Simulation summary

| Formula | Space group | Theory | Frequency of the lowest Γ-point optical mode (negative values denote imaginary frequencies) [cm-1] | Relative permittivity εr (electronic contribution, averaged over directions) | Long-wavelength index of refraction (isotropic average) | Double refraction (ne − no) |
|---|---|---|---|---|---|---|
| BaLa2SnO6 | R3 | r²SCAN | 82.82 | 4.021 | 2.005 | -0.070 |